Crystal	Symmetry	Method	Remark	Result
RbCaSbCl6	P312	hybrid DFT (HSE06)	-	theoretical min. direct gap 4.36 eV; theoretical fundamental gap including spin–orbit effects 4.05 eV; theoretical smallest direct gap including spin–orbit coupling (SOC) 4.05 eV
LiPaCl5	C2/c	hybrid DFT (HSE06)	-	theoretical min. direct gap 3.34 eV
LuZnGaO4	R3m	hybrid DFT (HSE06)	-	theoretical min. direct gap 4.10 eV
AgCuBeSiTe4	I-4	HSE06+D3	-	theoretical min. direct gap 1.05 eV; theoretical fundamental gap including spin–orbit effects 0.61 eV; volumetric mass density 5.90 g/cm3; energy relative to competing phases 53 meV atom⁻¹
NaCr3O8	C2/m	hybrid DFT (HSE06)	-	theoretical min. direct gap 3.23 eV
AlAsO4	I41md	hybrid DFT (HSE06)	-	theoretical min. direct gap 2.90 eV
LaMnSbO	P4/nmm	GW (G0W0 from r²SCAN)	-	theoretical min. direct gap 1.51 eV; theoretical fundamental gap including spin–orbit effects 1.06 eV; Z(VBM) 0.73; spectral weight of the quasiparticle peak at the CBM 0.70
Tl2ReCl4F2	C2/m	hybrid DFT (HSE06)	-	theoretical min. direct gap 2.85 eV
Li2EuGeSe3S	Cm	hybrid DFT (HSE06)	-	theoretical min. direct gap 1.96 eV
C2H3BF4LiN	P21/c	hybrid DFT (HSE06)	-	theoretical min. direct gap 8.88 eV; theoretical fundamental gap including spin–orbit effects 8.87 eV
Sm3ONSe2	C2/m	hybrid DFT (HSE06)	4f levels left out	theoretical min. direct gap 2.85 eV
SrPuV2O8	I-4m2	hybrid DFT (HSE06)	-	theoretical min. direct gap 3.18 eV
Rb3LaF6	C2/m	hybrid DFT (HSE06)	-	theoretical min. direct gap 7.80 eV; theoretical fundamental gap including spin–orbit effects 7.76 eV
PbCeAg2Cl8	P2/m	hybrid DFT (HSE06)	-	theoretical min. direct gap 1.18 eV; theoretical fundamental gap including spin–orbit effects 1.01 eV; theoretical smallest direct gap including spin–orbit coupling (SOC) 1.03 eV
NiIr2S4	Fd-3m	hybrid DFT (HSE06)	-	theoretical min. direct gap 0.79 eV
Mg2HgTe3	Cc	r²SCAN+rVV10	-	theoretical min. direct gap 1.71 eV; theoretical fundamental gap including spin–orbit effects 1.47 eV